Ti5NbPt6 (space group No. 65) / r2SCAN / volume 15.5 Å³ per atom
ordered ZnSnAs1.5P0.5 (space group No. 5), (201) face / r2SCAN+rVV10 / surface energy 0.92 J/m²